RuMgP (P4/nmm), 99Ru Mössbauer spectrum; r2SCAN; Ru IS vs. Ru metal: -0.44 mm/s; quadrupolar coupling constant at the Ru nucleus: 0.16 mm/s; main component V$_{zz}$ of the EFG tensor at Ru: 2.13 ×10²¹ V/m²; EFG asymmetry (Ru): 0.00
Zn$_4$RuY$_5$ (P4/mmm), 99Ru Mössbauer spectrum; r2SCAN; Ru IS vs. Ru metal: -0.11 mm/s; quadrupolar coupling constant at the Ru nucleus: 0.28 mm/s; main component V$_{zz}$ of the EFG tensor at Ru: 3.56 ×10²¹ V/m²; EFG asymmetry (Ru): 0.00
SrPuRuO6 (P-31c), 99Ru Mössbauer spectrum; r2SCAN; Ru IS vs. Ru metal: 0.00 mm/s; quadrupolar coupling constant at the Ru nucleus: 0.06 mm/s; main component V$_{zz}$ of the EFG tensor at Ru: 0.81 ×10²¹ V/m²; EFG asymmetry (Ru): 0.87
La4RuAg3 (P4/mmm), 99Ru Mössbauer spectrum; r2SCAN; Ru IS vs. Ru metal: 0.03 mm/s
Ru2ZnGe (Fm-3m), 99Ru Mössbauer spectrum; r2SCAN; Ru IS vs. Ru metal: -0.61 mm/s; quadrupolar coupling constant at the Ru nucleus: 0.00 mm/s
RuNa$_2$TeO$_6$ (R3), 99Ru Mössbauer spectrum; r2SCAN; Ru IS vs. Ru metal: -0.25 mm/s; quadrupolar coupling constant at the Ru nucleus: -1.41 mm/s; main component V$_{zz}$ of the EFG tensor at Ru: -18.2 ×10²¹ V/m²; EFG asymmetry (Ru): 0.00